HSE06 gives BiSrKF<sub>6</sub> (space group #44) a net moment of 0.00 μB per atom.